We ran DFT (r2SCAN) on orthorhombic ScNi2SiC (No. 63) and found that its magnetic moment is 0.07 Bohr magnetons per atom. We ran DFT (r2SCAN) on cubic antiperovskite K3OCl and found that its magnetic moment is 0.00 Bohr magnetons per atom. When orthorhombic chromium(II,III) fluoride (No. 65) is calculated with r²SCAN+U, the magnetic moment is 0.00 Bohr magnetons per atom. We ran hybrid DFT (HSE06) on TlAgSe (Pnma) and found that its magnetic moment is 0.00 Bohr magnetons per atom.